DFT results

In₂TeSe₄ (I4/m, no. 87)
functional: r2SCAN+rVV10
lattice thermal conductivity along a at 300 K by the Boltzmann equation in r2SCAN: 2.93 W/(m K)
lattice thermal conductivity along b at 300 K by the Boltzmann equation in r2SCAN: 2.93 W/(m K)
lattice thermal conductivity along c at 300 K by the Boltzmann equation in r2SCAN: 3.94 W/(m K)
free path beyond which half of the heat is carried at 300 K by the Boltzmann equation in r2SCAN: 50.4 nm
mean lattice thermal conductivity with one isotope of each element at 300 K by the Boltzmann equation in r2SCAN: 3.30 W/(m K)
share of the heat-carrying phonons' scattering that is by four-phonon collisions at 300 K by the Boltzmann equation in r2SCAN: 11.3 %

Sc₂PdB₃C₃Bi (P6̄, no. 174)
functional: DFT-r2SCAN
remark: without scattering by electrons
lattice thermal conductivity along a at 300 K by the Boltzmann equation in r2SCAN: 29.52 W/(m K)
lattice thermal conductivity along b at 300 K by the Boltzmann equation in r2SCAN: 29.52 W/(m K)
lattice thermal conductivity along c at 300 K by the Boltzmann equation in r2SCAN: 2.39 W/(m K)
mean lattice thermal conductivity with one isotope of each element at 300 K by the Boltzmann equation in r2SCAN: 25.41 W/(m K)
lattice thermal conductivity in its best direction at 300 K by the Boltzmann equation in r2SCAN: 29.52 W/(m K)

ZnInPSe (R3m, no. 160)
functional: DFT-r2SCAN
lattice thermal conductivity along a at 300 K by the Boltzmann equation in r2SCAN: 15.50 W/(m K)
lattice thermal conductivity along b at 300 K by the Boltzmann equation in r2SCAN: 15.50 W/(m K)
lattice thermal conductivity along c at 300 K by the Boltzmann equation in r2SCAN: 13.44 W/(m K)
free path beyond which half of the heat is carried at 300 K by the Boltzmann equation in r2SCAN: 106.9 nm
mean lattice thermal conductivity with one isotope of each element at 300 K by the Boltzmann equation in r2SCAN: 15.41 W/(m K)
share of the heat-carrying phonons' scattering that is by four-phonon collisions at 300 K by the Boltzmann equation in r2SCAN: 16.5 %

Ba₄Ti₃O₁₀ (Fmm2, no. 42)
functional: DFT-r2SCAN
lattice thermal conductivity along a at 300 K by the Boltzmann equation in r2SCAN: 4.22 W/(m K)
lattice thermal conductivity along b at 300 K by the Boltzmann equation in r2SCAN: 2.39 W/(m K)
lattice thermal conductivity along c at 300 K by the Boltzmann equation in r2SCAN: 3.76 W/(m K)
free path beyond which half of the heat is carried at 300 K by the Boltzmann equation in r2SCAN: 25.9 nm
mean lattice thermal conductivity with one isotope of each element at 300 K by the Boltzmann equation in r2SCAN: 3.46 W/(m K)
share of the heat-carrying phonons' scattering that is by four-phonon collisions at 300 K by the Boltzmann equation in r2SCAN: 7.0 %